Calculated properties

* ordered Zr0.75Ti0.25O2(001) (I-42m): r²SCAN (remark: about 0.5 eV less on a face of like energy) surface EA (semi-local DFT) 4.00 eV, E_vac − E_VBM (semilocal DFT) 7.95 eV
* K4TeO5 (I4): r²SCAN conduction-band effective mass 0.63 m_0
* CaLaMo2O8 (I-4): r2SCAN+U and HSE06 static k value 15.1
* CsMgVI6 (C2): r2SCAN+U+rVV10 shifted to the HSE06 gap refractive index at 589 nm normal to the bc plane 1.78, RI at 589 nm (along c) 2.08, nb(589 nm) 2.36
* RbPb2BiO4 (C2): r²SCAN average Bader volume of Rb 26.0 Å^3, average Bader volume of Pb 27.5 Å^3, average Bader volume of Bi 24.4 Å^3, average Bader volume of O 15.6 Å^3
* Mg2ZrPd9 (P4/mmm): r²SCAN shortest Mg–Pd distance 2.76 angstrom, nearest-neighbour Pd–Pd distance 2.78 angstrom, shortest Zr–Pd distance 2.80 angstrom
* Hf3GeN2 (P63/mmc): r²SCAN vibrational free energy at 50 K 48 meV/atom, vibrational free energy at 100 K 45 meV/atom, vibrational free energy at 200 K 30 meV/atom, vibrational free energy at 298 K 6 meV/atom, vibrational free energy at 600 K -107 meV/atom, vibrational free energy at 1000 K -315 meV/atom
* CdSb2 (I4122), holes: r2SCAN + SOC (remark: The undoped crystal's own electrons and holes change the coefficient by 10 μV/K or more up to 10¹⁸ per cm³ at 300 K, up to 10¹⁹ at 600 K and up to 10²⁰ at 900 K, and the second set's often at heavier doping and lower temperature too. Those values, of which some even have their sign reversed, hang on the gap, and on giving electrons and holes the same relaxation time. r2SCAN usually makes a gap too narrow. HSE06 gives these bands a gap of 0.34 eV) absolute Seebeck coefficient S(T = 600 K) at doping level N = 1e+18 cm⁻³ -39 uV/K, absolute Seebeck coefficient S(T = 600 K) at doping level N = 1e+19 cm⁻³ 218 uV/K, absolute Seebeck coefficient S(T = 600 K) at doping level N = 1e+20 cm⁻³ 267 uV/K, absolute Seebeck coefficient S(T = 600 K) at doping level N = 1e+21 cm⁻³ 117 uV/K